r2SCAN run on ZrCoNiAl in F-43m finished: shear modulus G = 89 GPa, E = 225 GPa
r2SCAN run on SrPd6As4 in P-6m2 finished: spectral position of the reflectivity minimum = 470 nm, reflectivity at the dip = 39 %